DFT results

r2SCAN gives Sc2Ni2Be [C2/c] a 400–700 nm absorption cross section per volume of a sphere in water in the small-particle limit of 18 μm²/μm³ and a 700–1350 nm absorption cross section per volume of a sphere in water in the small-particle limit of 4.8 μm²/μm³.